Computed values

Calculations on orthorhombic Rb3VS4 (space group Pnma) with r2SCAN+rVV10 yield a shear modulus of 9.2 GPa, a Young's modulus of elasticity of 24.1 GPa, a Poisson's ratio ν of 0.31, a volumetric mass density of 3.04 g/cm3, a bulk modulus under hydrostatic loading of 21.3 GPa and a universal anisotropy index A^U of 0.15.

Calculations on Bi2Co2O5 (space group Pnc2) with r2SCAN+U+rVV10 yield a magnetization M of 0.0 μ_B/atom.

With DFT (r2SCAN), we obtain for CsAcZnO3 (space group P21/m) a conduction-band effective mass 10° off the bc-plane normal of 0.36 m_e, an effective mass of electrons along the crystallographic b axis of 0.44 m_e and an electron mass 10° off the c-axis of 0.53 m_e.

With DFT (r2SCAN), we obtain for monoclinic PtCuAl (space group C2/m) a L* value of 78, an a* coordinate in CIELAB color space of 8, a colour coordinate b* of 6 and a CIELAB chroma C* of 10.

Calculations on Al on Ga's site next to C on N's site in wurtzite GaN (space group P63mc) with DFT (r2SCAN) yield a metastable transition level ε(0/+) measured from the VBM of -0.12 eV.

Calculations on VW4Ge2Si (space group I4/mcm) with DFT (PBEsol) yield a shear modulus of 127 GPa and a Young's modulus of elasticity of 329 GPa.

With B3LYP, we obtain for triclinic C20H10N4S2 (space group P-1) a calculated band-gap energy of 1.6 eV.

Calculations on trigonal Hf6C2N3 (space group P-31m) with DFT (r2SCAN) yield an imaginary part of the interband dielectric function at 0.5 eV of 13, an imaginary part of the interband dielectric function at 0.75 eV of 7.6, an imaginary part of the interband dielectric function at 1 eV of 16, an imaginary part of the interband dielectric function at 1.25 eV of 19, an imaginary part of the interband dielectric function at 1.5 eV of 21 and an imaginary part of the interband dielectric function at 2 eV of 15.